Q: What does QSGW with the vertex give for Pd$_3$Rb$_2$S$_4$ (Fmmm, No. 69)?
A: The vertex-corrected QSGW band gap is 2.43 eV and the vertex-corrected QSGW direct band gap is 2.55 eV.